First-principles data

CeTl<sub>2</sub>Sn (P4/mmm) / r2SCAN / cell volume: 110.4 Å³ / number of formula units Z: 1 / volume per atom: 27.61 Å³
Hf2CrZn (P4/mmm) / r2SCAN / cell volume (Z = 1): 68.81 Å³
Fe<sub>2</sub>PtCo<sub>6</sub> (C2/m) / EAM (force field) / cell volume: 206.2 Å³ / number of formula units Z: 2 / volume per atom: 11.46 Å³
MgV<sub>2</sub>F<sub>6</sub> (P2<sub>1</sub>) / r2SCAN+U / cell volume: 215.6 Å³ / number of formula units Z: 2 / volume per atom: 11.98 Å³
NiAs-type vanadium monophosphide / r2SCAN / cell volume (4 atoms): 55.96 Å³
Y2Zr2Rh3 (R-3m) / PBEsol / cell volume (hexagonal axes, 21 atoms): 434.0 Å³ / volume per atom: 20.67 Å³
BaCdBiF (P4/nmm) / HSE06 / cell volume: 217.0 Å³ / number of formula units Z: 2
TaWNb<sub>2</sub>C<sub>4</sub> (Pmm2) / r2SCAN / cell volume (8 atoms): 90.03 Å³
Ti<sub>3</sub>Mo<sub>3</sub>Si<sub>2</sub> (R32) / PBE / cell volume (hexagonal axes): 359.3 Å³ / number of formula units Z: 3
BaZnPtTe<sub>3</sub> (Pnma) / r2SCAN / cell volume: 791.0 Å³ / number of atoms in the cell: 24
ZnCd<sub>3</sub>O<sub>4</sub> (Pm-3m) / MACE-MPA-0 (machine-learned potential) / cell volume: 102.8 Å³ / number of formula units Z: 1
NbNi4 (Imma) / r2SCAN / cell volume: 235.6 Å³ / number of formula units Z: 4 / volume per atom: 11.78 Å³
Sc<sub>2</sub>I<sub>2</sub>Cl (C2/m) / r2SCAN+rVV10 / cell volume: 626.0 Å³ / number of atoms in the cell: 20
Nb<sub>10</sub>Si<sub>6</sub>N (P-31m) / r2SCAN / cell volume (Z = 1): 258.7 Å³
Cu2BeSiTe4 (I-4) / r2SCAN+rVV10 / cell volume (Z = 2): 395.0 Å³ / volume per atom: 24.69 Å³
Hf<sub>2</sub>ZrTi<sub>7</sub>Zn<sub>10</sub> (I4mm) / r2SCAN / cell volume: 640.6 Å³ / number of formula units Z: 2